formula, space group, method, remark, result
tetragonal LaRhPdSi₂, I-4m2, r²SCAN, -, unit cell volume (Z = 2) 178.5 Å³
LiAsP2S6, R3, r²SCAN, -, "volume of the unit cell (hexagonal axes, 30 atoms) 654.3 Å³"
orthorhombic CuSbS, Pnma, HSE06, -, cell volume V (12 atoms) 274.7 Å³
monoclinic Mg₂SiGeP₂As₂, C2, HSE06, -, conventional cell volume 361.5 Å³; number of atoms in the cell 16
orthorhombic AgAl₃, Pmmn, PBEsol, -, unit cell volume 129.4 Å³; number of atoms in the cell 8; volume per atom 16.17 Å³
YSc4Mg15, P4/mmm, r²SCAN, -, cell volume V (Z = 1) 468.0 Å³
orthorhombic FrCs₃Pt₂H₄, Amm2, r²SCAN, -, unit cell volume 535.0 Å³; number of atoms in the cell 20; volume per atom 26.75 Å³
orthorhombic Cs₄GaVP₄, I222, SevenNet-0 (machine-learned potential), -, unit-cell volume (Z = 2) 694.8 Å³; volume per atom 34.74 Å³
rhombohedral SnCdSeTe, R3m, PBE+D3(BJ), -, conventional cell volume (hexagonal axes) 391.4 Å³; number of formula units Z 3
wurtzite gallium(III) nitride, -, Stillinger-Weber (force field), -, unit cell volume (4 atoms) 45.93 Å³; volume per atom 11.48 Å³
tetragonal ScZrIr₂, P4/mmm, HSE06, -, cell volume 68.55 Å³; number of formula units Z 1
monoclinic Cd₄ZnHgTe₆, Pm, Stillinger-Weber (force field), -, unit cell volume (12 atoms) 395.2 Å³
orthorhombic Tl₂HgO₂, C222₁, r2SCAN+rVV10, -, cell volume V 858.4 Å³; number of formula units Z 8
Be2MnI6, Ibam, r2SCAN+U+rVV10, -, conventional cell volume (Z = 4) 1312 Å³
rhombohedral HfTiNi₂, R-3m, r²SCAN, -, volume of the conventional unit cell (hexagonal axes) 180.0 Å³; number of formula units Z 3; volume per atom 15.00 Å³
spinel tricobalt tetraoxide, -, vdW-DF-cx, -, conventional cell volume (56 atoms) 514.6 Å³
CeHg2F8, I-42m, r2SCAN+rVV10, -, unit cell volume (Z = 2) 333.7 Å³
orthorhombic ZrPtZn₂, Cmcm, MACE-MPA-0 (machine-learned potential), doubtful: it relaxed to a cell whose proportions differ from the given one's by over 8%, cell volume (16 atoms) 272.5 Å³
Na3La2(BO3)3, Amm2, r²SCAN, -, unit-cell volume (Z = 2) 424.7 Å³
monoclinic Ca₂TiWO₆, P2₁/c, r2SCAN+U+rVV10, -, conventional cell volume 230.6 Å³; number of atoms in the cell 20
tetragonal RbLaMo₂O₈, I-4, r²SCAN, -, unit cell volume (24 atoms) 370.1 Å³
tetragonal VRuGa, I4mm, PET-OMat-S (machine-learned potential), -, volume of the conventional unit cell (Z = 2) 83.05 Å³
hexagonal germanium(IV) sulfide (GeS₂), P6₃mc, r2SCAN+D3(BJ)-ATM, -, unit cell volume (Z = 2) 119.7 Å³
monoclinic CaCrP₂O₇, P2₁/c, r2SCAN+U, -, unit cell volume 535.9 Å³; number of formula units Z 4
FeCoB2, Pmc21, r²SCAN, -, unit cell volume 62.32 Å³; number of atoms in the cell 8
tetragonal Y₄RuAg₃, P4/mmm, r²SCAN, -, unit cell volume (8 atoms) 181.5 Å³
monoclinic MgCd₂HgSeTe₃, Cm, MACE-MPA-0+D3(BJ) (machine-learned potential), -, unit-cell volume 530.1 Å³; number of formula units Z 2; volume per atom 33.13 Å³
CdSe, Fm-3m, PET-OMat-S (machine-learned potential), -, unit cell volume (8 atoms) 190.0 Å³; volume per atom 23.75 Å³
hexagonal Ta₃WN₄, P-6m2, PET-MAD-S 1.6 (machine-learned potential), -, unit-cell volume (8 atoms) 84.74 Å³
tetragonal dizirconium silicide (Zr₂Si), I4/mcm, r²SCAN, -, volume of the unit cell (Z = 4) 232.8 Å³; volume per atom 19.40 Å³
trigonal LiPd₂Cu₉, P-3m1, HSE06, -, unit cell volume (Z = 1) 151.9 Å³
tetragonal NaAgCl₂, P4/mmm, PBE, -, conventional cell volume (Z = 1) 91.12 Å³